Computed values

Within HSE06 with r2SCAN's spin-orbit shift, In2Se3-down on SnSe2 (remark: unreliable, as it has next to no gap) is found to have a calculated lower sheet's gap of 1.45 eV and a calculated upper sheet's gap of 1.50 eV.
Within HSE06 with r2SCAN's spin-orbit shift, PbBi2Te4 on antimonene (remark: unreliable, as it has next to no gap) is found to have a calculated lower sheet's gap of 1.47 eV.
Within HSE06 with r2SCAN's spin-orbit shift, the 2D heterostructure arsenene/HfNI is found to have a calculated lower sheet's gap of 1.37 eV and a calculated upper sheet's gap of 2.12 eV.
PtSeS on GaGeTe was studied in HSE06 with r2SCAN's spin-orbit shift, where its calculated lower sheet's gap equals 1.58 eV and its calculated upper sheet's gap equals 2.11 eV.
Within HSE06 with r2SCAN's spin-orbit shift, the 2D heterostructure GaTe/ZrS3 is found to have a calculated lower sheet's gap of 2.01 eV and a calculated upper sheet's gap of 2.11 eV.
Within HSE06 with r2SCAN's spin-orbit shift, ZrNI on MoSe2 is found to have a calculated lower sheet's gap of 1.79 eV and a calculated upper sheet's gap of 1.17 eV.
Within HSE06 with r2SCAN's spin-orbit shift, the 2D heterostructure CaFI/PdS2 is found to have a calculated lower sheet's gap of 2.21 eV and a calculated upper sheet's gap of 5.25 eV.
the 2D heterostructure PtS2/WTeSe was studied in HSE06 with r2SCAN's spin-orbit shift, where its calculated lower sheet's gap equals 1.49 eV and its calculated upper sheet's gap equals 2.62 eV.
the 2D heterostructure SnSe2/WSSe was studied in HSE06 with r2SCAN's spin-orbit shift (remark: unreliable, as it has next to no gap), where its calculated lower sheet's gap equals 1.90 eV and its calculated upper sheet's gap equals 1.45 eV.
the 2D heterostructure ZrS2/MoTeSe was studied in HSE06 with r2SCAN's spin-orbit shift, where its calculated lower sheet's gap equals 1.59 eV and its calculated upper sheet's gap equals 1.98 eV.
Within HSE06 with r2SCAN's spin-orbit shift, WSSe on MgAl2Se4 is found to have a calculated lower sheet's gap of 2.10 eV and a calculated upper sheet's gap of 1.90 eV.
the 2D heterostructure MoS2/phosphorene was studied in HSE06 with r2SCAN's spin-orbit shift, where its calculated lower sheet's gap equals 1.55 eV and its calculated upper sheet's gap equals 2.07 eV.
Within HSE06 with r2SCAN's spin-orbit shift, the 2D heterostructure phosphorene/SiH is found to have a calculated lower sheet's gap of 2.91 eV and a calculated upper sheet's gap of 1.55 eV.
the 2D heterostructure ZrSeS/MoSe2 was studied in HSE06 with r2SCAN's spin-orbit shift, where its calculated lower sheet's gap equals 1.79 eV and its calculated upper sheet's gap equals 1.38 eV.
the 2D heterostructure BiTeCl/MoS2 was studied in HSE06 with r2SCAN's spin-orbit shift, where its calculated lower sheet's gap equals 2.07 eV.
Within HSE06 with r2SCAN's spin-orbit shift, the 2D heterostructure PtTe2/MoSe2 is found to have a calculated lower sheet's gap of 1.79 eV and a calculated upper sheet's gap of 0.646 eV.